At the PBEsol+D3(BJ) level, the Sr-Mg-In-Al compound SrMgIn2Al (I-4m2) shows a formation energy of -0.3 eV atom⁻¹.
According to HSE06 + spin-orbit coupling, holes in HgAl2Te4 (I-4) has a maximum power factor divided by relaxation time at 300 K of 7.2 ×10¹⁰ W/(m K² s), a maximum power factor divided by relaxation time at 600 K of 24 ×10¹⁰ W/(m K² s) and a maximum power factor divided by relaxation time at 900 K of 40 ×10¹⁰ W/(m K² s).